{"formula": "LaYO2(O2)", "sg": "P21/m", "xc": "DFT-r2SCAN", "total magnetic moment per atom [Bohr magnetons per atom]": 0.00}